r2SCAN meta-GGA gives Ho-124 (Ba2HoCu4O8) an elastic constant (C11) of 291 GPa, an elastic constant (C12) of 77.9 GPa, an elastic constant (C13) of 113 GPa, an elastic constant (C22) of 152 GPa, an elastic constant (C23) of 56.2 GPa and an elastic constant (C33) of 201 GPa. r²SCAN+rVV10 gives the Pd (211) surface a work function of 5.07 eV. In experiments on Pd (Fm-3m), the work function is 4.98 eV (mean value over faces). PBEsol+DMFT predicts that a Sn substitutional on Ti (site 1 of 3) in C1 Cr1 N3 Ti3 (space group R3m) (with 8.33% tin) has a largest lasting moment of a d shell in the paramagnet of 2.077 μB and a largest instantaneous moment of a d shell of 2.545 μB. r2SCAN meta-GGA predicts that Mg1 O3 Sn1 (space group Pnma) has a density of 5.78 g/cm³ and a cohesive energy of 4.94 eV/atom. r²SCAN+rVV10 predicts that Ga2 Te5 (space group C2/m) has a magnetic moment of 0.00 μB per atom. r2SCAN meta-GGA gives the (100) surface of WRhPt (space group I4mm) (4.1 Å film) a mean distance to the nearest neighbour of 2.567 Å, a distance between the film's outermost nuclei of 2.959 Å and a shortest distance between two atoms of 2.411 Å. DD-RSH-CAM with spin-orbit coupling predicts that α-SnWO4 has a theoretical band gap of 2.34 eV. When it is measured, the band gap is 1.7 eV (α (orthorhombic), indirect, approximate). r2SCAN meta-GGA gives tetragonal SrC2 a strongest infrared line of 196 cm-1, a strongest infrared line's intensity of 576 km/mol, a total infrared intensity of 817 km/mol and a highest polar longitudinal frequency of 346 cm-1. MS-PBEl predicts that C1 O1 V2 (space group P6_3/mmc) has a volume of 9.2 Å³ per atom. r2SCAN meta-GGA predicts that Rh1 Y1 Zn4 (space group F-43m) has a bulk modulus of 120 GPa. r2SCAN meta-GGA predicts that Eu1 O6 Sn1 Te1 (space group P312) (temp. 300 K) has a frequency below which heat is carried in 100 nm grains (50%) of 69 cm-1 and a frequency below which heat is carried in 100 nm grains (90%) of 200 cm-1. r2SCAN meta-GGA predicts that Hf6 Ir1 Sn2 (space group P-62m) has an electrons per atom (filled shells, Sn 5p) of 3.0 and a band centre from the Fermi level (filled shells, Sn 5p) of -3.09 eV. DFT (PBEsol) predicts that F1 O8 Re1 W2 (space group C2/m) has a magnetic moment of 0.00 μB per atom. r²SCAN+U predicts that Mo19 O49 (space group P1) (remark: the magnetic order is undecided) has a magnetic moment of 0.06 μB per atom. r²SCAN+rVV10 gives C12H17FN2O3 (space group P-1) an electron density of states mass of 4.4 m_e, an effective density of conduction states at 300 K of 2.4e+20 per cm³, a distance to the next conduction band of 0.43 eV, a hole mass of 8.1 m_e, a hole density of states mass of 6.8 m_e and an effective density of valence states at 300 K of 4.5e+20 per cm³. r²SCAN+rVV10 gives a-Ag–Te–Se (5 at.% Ag, 25 at.% Te and 70 at.% Se) (remark: a learned potential made the glass; this method failed its lab check; its conductivities tend to be low) a Allen-Feldman thermal conductivity (600 K) of 0.141 W/(m K). r²SCAN with HSE06 band edges predicts that a P substitutional on C in rhombohedral Al4C3 (space group R-3m) (site 3a: 0 0 0) has a transition level above valence band (+1/0) of 2.09 eV and a transition level below conduction band (+1/0) of 0.07 eV. r2SCAN meta-GGA predicts that Ag5 S6 Sr2 Y1 (space group C2/m) has a vibrational free energy (50 K) of 26 meV/atom, a vibrational free energy (100 K) of 20 meV/atom, a vibrational free energy (200 K) of -5 meV/atom, a vibrational free energy (298 K) of -40 meV/atom, a vibrational free energy (600 K) of -193 meV/atom and a vibrational free energy (1000 K) of -455 meV/atom. an optimally tuned hybrid with spin-orbit coupling predicts that Se3 Zr1 (space group P2_1/m) (r2SCAN+rVV10 optimized structure) has a theoretical least direct gap of 1.43 eV. PET-OMAD-S (machine-learned potential) gives Mg2CdZn2Te5 (space group I-4m2) a formation energy of -0.56 eV per atom. r2SCAN meta-GGA gives Ag1 La2 O1 P2 (space group C2/m) (temp. 600 K) a frequency below which heat is carried in 100 nm grains (50%) of 53 cm-1 and a frequency below which heat is carried in 100 nm grains (90%) of 162 cm-1. r²SCAN+U predicts that Ba3YMo2O9 (space group Cm) has an electron density of states mass of 5.3 m_e, an effective density of conduction states at 300 K of 3.1e+20 per cm³, a distance to the next conduction band of its spin of 0.02 eV, a hole mass of 1.9 m_e, a hole density of states mass of 3.8 m_e and an effective density of valence states at 300 K of 1.9e+20 per cm³. r2SCAN meta-GGA gives tetragonal LaOCl (space group P4/nmm) an electron Frohlich coupling of 2.86, an electron polaron binding of 137 meV, an electron polaron mass of 1.5 m_e and a mean longitudinal polar phonon of 46 meV. r2SCAN meta-GGA predicts that a He interstitial defect in Ba2 O7 Pa2 (space group Fd-3m) has a binding energy of one added He atom of -0.61 eV, a volume that one added He atom takes up of 2.0 Å³ and a change of the cell's net moment with one He atom added of 0.00 μB. r2SCAN meta-GGA predicts that EuRhIrSi2 (space group I-4m2) has a nearest neighbours (Ir–Si) of 2.39 Å, a nearest neighbours (Rh–Si) of 2.39 Å and a nearest neighbours (Eu–Si) of 3.18 Å. r2SCAN meta-GGA gives FeIr2Cu (space group R-3m) a nearest neighbours (Fe–Ir) of 2.60 Å and a nearest neighbours (Ir–Cu) of 2.65 Å. r2SCAN meta-GGA gives CrCo2ZnC (space group P4/mmm) a field gradient Vzz (Cr) of -8.19 ×10²¹ V/m², a field gradient's asymmetry (Cr) of 0.00, a quadrupole coupling size (Cr) of 29.7 MHz, a highest NQR line (Cr) of 14.9 MHz, a field gradient Vzz (Co) of -5.86 ×10²¹ V/m² and a field gradient's asymmetry (Co) of 0.30. r2SCAN meta-GGA gives Sr3MgGeN4 (space group Pnna) a highest polar longitudinal frequency of 665 cm-1. r2SCAN meta-GGA predicts that an O interstitial defect neighboring a substitutional Al atom in Si has a transition level above valence band (+1/-1) of -0.02 eV. r2SCAN meta-GGA gives a Pt substitutional on Cu in Cu3 S4 Sb1 (space group P-43m) (site fraction 1/12) a lattice constant a of 5.391 Å, a mean distance from the doped site to its 4 nearest neighbours of 2.331 Å and a change in volume per atom of 1.029 %. DFT (PBEsol) predicts that a Zn substitutional on Mo in A15 Mo3Si (space group Pm-3n) (site fraction 1/24) has a substitution energy of 1.84 eV. r2SCAN meta-GGA predicts that In2 Ni9 W1 (space group P4/mmm) has an absorption of a small sphere in water (400 to 700 nm) of 13 μm²/μm³ and an absorption of a small sphere in water (700 to 1350 nm) of 2.9 μm²/μm³.